{"compound": "Th2N2Se", "space_group": "P-3m1", "method": "PBEsol", "unit cell volume (5 atoms) [Å³]": 98.72}
{"compound": "Li2Sn2S3", "space_group": "R-3m, no. 166", "method": "HSE06", "cell volume (hexagonal axes) [Å³]": 441.8, "number of atoms in the cell": 21}